DFT results

At the r2SCAN meta-GGA level, Cu3TeS3F in R3m, #160 (remark: signs depend on the cell's orientation) shows a SHG coefficient d22 of 123 pm/V, a SHG coefficient d33 of 53.5 pm/V and a SHG coefficient d31 of -39.2 pm/V.
At the r2SCAN meta-GGA level, BaAu2SiSe3S in P1, #1 (remark: signs depend on the cell's orientation) shows a SHG coefficient d22 of -1.45 pm/V, a SHG coefficient d11 of 1.15 pm/V, a SHG coefficient d31 of 0.08 pm/V and a SHG coefficient d14 of 0.02 pm/V.
At the r2SCAN meta-GGA level, Ba3Lu4O9 in R32, #155 (remark: signs depend on the cell's orientation) shows a SHG coefficient d11 of -0.19 pm/V.
According to r2SCAN meta-GGA, InAlAs2 in R3m (remark: signs depend on the cell's orientation) has a SHG coefficient d33 of 83.7 pm/V, a SHG coefficient d22 of -45.5 pm/V and a SHG coefficient d31 of -22.2 pm/V.
At the r2SCAN meta-GGA level, AgZn2InS4 in I-42m, #121 (remark: signs depend on the cell's orientation) shows a SHG coefficient d14 of -13.0 pm/V.
According to r2SCAN meta-GGA, Cd4BeSe5 in I-4, #82 (remark: signs depend on the cell's orientation) has a SHG coefficient d14 of 18.2 pm/V and a SHG coefficient d31 of 14.8 pm/V.
According to r2SCAN meta-GGA, wurtzite AlP in P63mc (remark: signs depend on the cell's orientation) has a SHG coefficient d33 of 15.9 pm/V and a SHG coefficient d31 of -7.06 pm/V.
According to r2SCAN meta-GGA, VIrGe in F-43m (remark: signs depend on the cell's orientation) has a SHG coefficient d14 of 115 pm/V.